First-principles data

| crystal | symmetry | theory | remark | result |
|---|---|---|---|---|
| film of HfNi2Si2 on indium phosphide (110) | - | r²SCAN with HSE06 band edges | this method failed its lab check | Schottky barrier to the conduction band 0.19 eV; Schottky barrier to the valence band 1.15 eV |
| Ca2Cu2PAs | P-6m2 | DFT-PBEsol | - | ΔEf -0.9 eV atom⁻¹ |